First-principles data

formula	space group	theory	remark	result
IrPtO4	Cmmm	MACE-MPA-0 (machine-learned potential)	-	unit cell volume 134.6 Å³; number of formula units Z 2
ScHf₅N₆	C2/m	LDA	-	volume of the unit cell (24 atoms) 265.9 Å³; volume per atom 11.08 Å³
rock-salt sodium bromide	-	HSE06	-	volume of the unit cell 215.3 Å³; number of formula units Z 4
CrMoN₂	Cc	PBE	doubtful	cell volume V 295.8 Å³; number of formula units Z 8
huntite-type YAB	-	LDA	-	conventional cell volume (hexagonal axes) 524.4 Å³; number of atoms in the cell 60
Cr₂FeRuN	P4/mmm	PBEsol	-	unit cell volume 52.00 Å³; number of formula units Z 1
B2 RhZn	-	r2SCAN	-	cell volume V 26.60 Å³; number of atoms in the cell 2; volume per atom 13.30 Å³
BaSrSn	F-43m	PET-MAD-S 1.6+D3(BJ) (machine-learned potential)	-	unit cell volume 547.2 Å³; number of formula units Z 4; volume per atom 45.60 Å³